Computed values

Compound; Space group; System; Theory; Lowest ω_opt(Γ) (< 0 if imaginary) [cm-1]
CSe2; #64; P = 4.5 GPa; PBEsol+D3(BJ); 68.14